DFT results

Q: What does r²SCAN+rVV10 give for rhombohedral Na2TiTeO6 (space group No. 146)?
A: The unit-cell volume (hexagonal axes) is 365.4 Å³ and the number of atoms in the cell is 30.

Task: estimate the r2SCAN result for SrTa4O11 (space group Cmmm).
Answer: unit-cell volume 439.0 Å³, number of atoms in the cell 32 and volume per atom 13.72 Å³

Q: What does r2SCAN give for tetragonal Rb2ZnSiTe4 (space group No. 121)?
A: The unit-cell volume (16 atoms) is 549.6 Å³.

Q: What does r²SCAN+U give for orthorhombic PtTiO4 (space group No. 65)?
A: The unit-cell volume (Z = 2) is 128.3 Å³.